Calculated properties

Compound	Space group	experiment	Method	Remark	Result
KTiVCl6	C2/c	-	r2SCAN+U+rVV10	-	convex hull distance ΔE_hull 10 meV atom⁻¹; mass density 2.43 g/cc
MoTl₂SCl₅	I4mm	-	r2SCAN+U+rVV10	-	convex hull distance ΔE_hull 114 meV atom⁻¹; mass density 5.16 g/cc; formation energy per atom including spin-orbit coupling -0.959 eV atom⁻¹
AuRb₂I₅	I4mm	-	r2SCAN+rVV10	-	convex hull distance ΔE_hull 25 meV atom⁻¹; energy of cohesion 2.48 eV atom⁻¹; mass density 4.97 g/cc; formation energy per atom including spin-orbit coupling -0.876 eV atom⁻¹
BiF4	I4/mmm	-	r2SCAN+rVV10	-	convex hull distance ΔE_hull 110 meV atom⁻¹; energy of cohesion 3.36 eV atom⁻¹; mass density 6.31 g/cc; formation energy per atom including spin-orbit coupling -2.031 eV atom⁻¹
CdTbCsTe₃	Cmcm	density = 5.883 g/cm³ (orthorhombic, calculated from X-ray cell)	r2SCAN+rVV10	4f levels left out	convex hull distance ΔE_hull 0.0 meV atom⁻¹; mass density 5.89 g/cc; formation energy per atom including spin-orbit coupling -1.296 eV atom⁻¹
Fr2CuScCl6	Fm-3m	-	r2SCAN+rVV10	-	convex hull distance ΔE_hull 32 meV atom⁻¹; mass density 4.85 g/cc; formation energy per atom including spin-orbit coupling -2.095 eV atom⁻¹
Cr₂Ga₄O₉	P3̄c1	-	r2SCAN+U	-	convex hull distance ΔE_hull 23 meV atom⁻¹; mass density 6.02 g/cc
Cu₂CsIBrCl	P2₁/m	-	r2SCAN+rVV10	-	convex hull distance ΔE_hull 0.0 meV atom⁻¹; energy of cohesion 3.20 eV atom⁻¹; mass density 4.89 g/cc; formation energy per atom including spin-orbit coupling -0.979 eV atom⁻¹
VMgK₂Br₆	P2₁/c	-	r2SCAN+U+rVV10	-	convex hull distance ΔE_hull 34 meV atom⁻¹; mass density 3.77 g/cc
ZnCaRbCl₅	C2/c	-	r2SCAN+rVV10	-	convex hull distance ΔE_hull 17 meV atom⁻¹; energy of cohesion 3.59 eV atom⁻¹; mass density 2.63 g/cc
Rb3InV2O8	P-3m1	-	r2SCAN	-	convex hull distance ΔE_hull 0.0 meV atom⁻¹; energy of cohesion 5.02 eV atom⁻¹; mass density 4.28 g/cc
Na₅CrP₂O₈F₂	P3̄	-	r2SCAN+U	-	convex hull distance ΔE_hull 0.0 meV atom⁻¹; mass density 3.07 g/cc